First-principles data

| compound | symmetry | functional | interband ε_2 at 3 eV | interband ε_2 at 5 eV |
|---|---|---|---|---|
| monoclinic Sr₄Mg₃Rh₂ | #12 | r2SCAN meta-GGA | 7.0 | 2.4 |